DFT results

Crystal & Space group & Theory & Result \\
\hline
La2Rh5Cu2In & P4/mbm & r2SCAN meta-GGA & minimum Rh–Cu interatomic distance 2.51 Å; minimum La–Cu interatomic distance 2.73 Å; minimum Rh–In interatomic distance 2.85 Å \\
La$_6$AuAl$_2$ & P$\bar{6}$2m & r2SCAN meta-GGA & minimum La–Au interatomic distance 3.09 Å; minimum La–Al interatomic distance 3.37 Å \\
FeNb3Se10 & Pm & r2SCAN+rVV10 & nearest-neighbour Se–Se distance 2.35 Å; minimum Fe–Se interatomic distance 2.47 Å; minimum Nb–Se interatomic distance 2.47 Å \\
Au4In2Si & P21/m & r2SCAN meta-GGA & minimum Au–Si interatomic distance 2.39 Å; minimum Au–In interatomic distance 2.78 Å \\
CdGaPS & R3m & r2SCAN meta-GGA & minimum Ga–S interatomic distance 2.33 Å; minimum Ga–P interatomic distance 2.39 Å; minimum Cd–P interatomic distance 2.52 Å \\
WMoSe$_4$ & P$\bar{6}$m2 & r2SCAN+rVV10 & minimum Mo–Se interatomic distance 2.53 Å; minimum W–Se interatomic distance 2.53 Å \\
La$_4$RhPd$_2$ & Cm & r2SCAN meta-GGA & minimum La–Rh interatomic distance 2.88 Å; minimum La–Pd interatomic distance 2.98 Å \\
C3H19NNa2O12P2 & P-1 & r2SCAN+rVV10 & minimum O–H interatomic distance 0.98 Å; minimum N–H interatomic distance 1.03 Å; minimum C–H interatomic distance 1.09 Å; minimum C–O interatomic distance 1.44 Å; minimum P–O interatomic distance 1.49 Å; minimum Na–O interatomic distance 2.25 Å \\
C$_8$H$_9$Cl$_2$NO$_4$ & P$\bar{1}$ & r2SCAN+rVV10 & minimum H–O interatomic distance 0.99 Å; minimum H–N interatomic distance 1.03 Å; minimum C–H interatomic distance 1.09 Å; minimum C–O interatomic distance 1.22 Å; nearest-neighbour C–C distance 1.36 Å; minimum C–Cl interatomic distance 1.72 Å \\
η-AuSn$_4$ & Ccce & r2SCAN meta-GGA & minimum Au–Sn interatomic distance 2.89 Å \\
InGaAsP & R3m & r2SCAN+rVV10 & minimum Ga–As interatomic distance 2.43 Å; minimum Ga–P interatomic distance 2.45 Å; minimum In–P interatomic distance 2.55 Å \\
RaNi$_4$O$_8$ & R$\bar{3}$m & r2SCAN+U & minimum Ni–O interatomic distance 1.87 Å; minimum Ra–O interatomic distance 2.76 Å \\
C$_9$H$_{13}$ClCuN$_2$O$_3$ & P2$_1$ & r2SCAN+rVV10 & minimum H–O interatomic distance 0.98 Å; minimum H–C interatomic distance 1.08 Å; minimum C–O interatomic distance 1.27 Å; minimum N–C interatomic distance 1.31 Å; minimum N–Cu interatomic distance 1.91 Å; minimum Cu–Cl interatomic distance 2.22 Å \\
MgCu$_8$ & I4/mmm & r2SCAN meta-GGA & nearest-neighbour Cu–Cu distance 2.50 Å; minimum Mg–Cu interatomic distance 2.61 Å \\
Li$_{10}$N$_3$I & P$\bar{6}$m2 & r2SCAN meta-GGA & minimum Li–N interatomic distance 1.96 Å; minimum Li–I interatomic distance 2.95 Å \\
Pd$_9$Sb$_2$Te & P4/mmm & r2SCAN meta-GGA & minimum Pd–Sb interatomic distance 2.77 Å; nearest-neighbour Pd–Pd distance 2.81 Å; minimum Pd–Te interatomic distance 2.84 Å \\
Fe$_4$Ni$_5$Pt$_4$ & I4/m & r2SCAN meta-GGA & minimum Fe–Ni interatomic distance 2.47 Å; nearest-neighbour Ni–Ni distance 2.49 Å; minimum Fe–Pt interatomic distance 2.52 Å \\
La$_2$ScMg & Imm2 & r2SCAN meta-GGA & minimum Sc–Mg interatomic distance 3.07 Å; minimum La–Mg interatomic distance 3.43 Å \\
Mg$_5$FeRh$_6$ & Immm & r2SCAN meta-GGA & minimum Fe–Rh interatomic distance 2.59 Å; minimum Mg–Rh interatomic distance 2.63 Å \\
Hf$_4$CoCu & P4/mmm & r2SCAN meta-GGA & minimum Hf–Co interatomic distance 2.76 Å; minimum Hf–Cu interatomic distance 2.83 Å \\
Ca2RhGa12 & P4/mmm & r2SCAN meta-GGA & nearest-neighbour Ga–Ga distance 2.44 Å; minimum Rh–Ga interatomic distance 2.53 Å; minimum Ca–Ga interatomic distance 3.16 Å \\
W$_3$NiIr$_4$ & I4/mmm & r2SCAN meta-GGA & minimum Ni–Ir interatomic distance 2.68 Å; minimum W–Ir interatomic distance 2.68 Å \\
BaYAuTe$_2$S & Cmcm & r2SCAN+rVV10 & minimum Au–S interatomic distance 2.56 Å; minimum Au–Te interatomic distance 2.75 Å; minimum Y–S interatomic distance 2.86 Å; minimum Ba–S interatomic distance 3.20 Å \\
CaAu$_6$Al$_4$ & P$\bar{6}$m2 & r2SCAN meta-GGA & minimum Au–Al interatomic distance 2.52 Å; minimum Ca–Au interatomic distance 3.26 Å \\